| formula | space group | theory | unit-cell volume [Å³] | number of atoms in the cell |
|---|---|---|---|---|
| hexagonal CoNi7 | P-6m2 | LDA | 80.50 | 8 |